Within r2SCAN, Mg$_{8}$B$_{5}$N$_{10}$I in #74 is found to have an average on-site IFC (Mg) of 170 N/m, an average on-site IFC (B) of 602 N/m, an average on-site IFC (N) of 418 N/m and an average on-site IFC (I) of 39 N/m.

WMo3Te6Se2 in P3m1 was studied in HSE06, where its calculated direct gap E$_{g}$^dir equals 0.41 eV, its bandgap calculated with spin–orbit coupling (SOC) equals 0.08 eV and its calculated SOC-corrected minimum direct gap equals 0.08 eV.

Mg$_{2}$TeBr$_{2}$ in #160 was studied in r2SCAN with the gap of HSE06, with independent particles, where its extinction coefficient k of the film at 193 nm equals 1.44 and its n$_{film}$(193 nm) equals 2.67.

Ca$_{5}$Sb$_{3}$F in #140 was studied in r2SCAN+rVV10, where its maximum phonon frequency equals 333 cm⁻¹, its highest long-wavelength LO phonon frequency ω$_{LO}$ equals 330 cm⁻¹, its phonon band center equals 152 cm⁻¹, its θ$_{D}$ (from mean phonon frequency) equals 291 K, its largest phonon band gap equals 40 cm⁻¹ and its E$_{ZPE}$ equals 28.2 meV per atom.

The (100) surface of Bi2GaO5 in C2/c (ending in O over Bi) was studied in r2SCAN, where its scalar surface stress ½ Tr f (positive if tensile) equals 1.4 N/m.

C$_{3}$H$_{3}$O$_{2}$Br in #36 was studied in HSE06, where its calculated band gap equals 4.01 eV.

Within r2SCAN, Rb$_{3}$LaV$_{2}$O$_{8}$ in #11 is found to have a calculated direct gap E$_{g}$^dir of 4.18 eV.

Al$_{3}$N$_{2}$As in #186 (lattice parameters set to Ga$_{3}$N$_{2}$As values) was studied in LDA, where its DOS near E$_{F}$ (about ±0.4 eV) equals 0.170 states/eV per atom.

Within r2SCAN, Ti$_{3}$Pt$_{2}$Zn$_{2}$ in #65 is found to have a maximum ρλ over the transport axes of 43.5 ×10⁻¹⁶ Ω m².

Within r2SCAN + SOC, Ag$_{2}$SnTe$_{2}$Se in #36 (remark: The undoped crystal's own electrons and holes change the coefficient by 10 μV/K or more up to 10¹⁹ per cm³ at 300 K, up to 10²⁰ at 600 K and up to 10²⁰ at 900 K, and the second set's often at heavier doping and lower temperature too. Those values, of which some even have their sign reversed, hang on the gap, and on giving electrons and holes the same relaxation time. r2SCAN usually makes a gap too narrow. HSE06 gives these bands a gap of 0.37 eV) is found to have an intrinsic S$_{cc}$(300 K) of -126 uV/K, an intrinsic S$_{cc}$(600 K) of -86 uV/K and an intrinsic S$_{cc}$(900 K) of -54 uV/K.

Within r2SCAN, La$_{3}$Ru$_{2}$In$_{3}$ in #12 is found to have an imaginary dielectric function ε$_{2}$ (interband only) at 0.5 eV of 66, an imaginary dielectric function ε$_{2}$ (interband only) at 0.75 eV of 49, an imaginary dielectric function ε$_{2}$ (interband only) at 1 eV of 33, an imaginary dielectric function ε$_{2}$ (interband only) at 1.25 eV of 27, an imaginary dielectric function ε$_{2}$ (interband only) at 1.5 eV of 22 and an imaginary dielectric function ε$_{2}$ (interband only) at 2 eV of 20.

YZr$_{2}$RhPt$_{2}$Zn$_{3}$ in #38 was studied in r2SCAN, where its V$_{zz}$(Rh) equals 2.34 ×10²¹ V/m².